r2SCAN + spin-orbit coupling gives MgMnCr4Se8 (F-43m) a net spin magnetization of 0.65 T.
PBEsol predicts that monoclinic LaBiO2Se (#11) (uniaxial [001] strain of +1.5%) has a lowest zone-center optical phonon frequency (negative if imaginary) of 64.39 cm^-1, a direction-averaged optical dielectric constant of 7.432 and a long-wavelength index of refraction (isotropic average) of 2.726.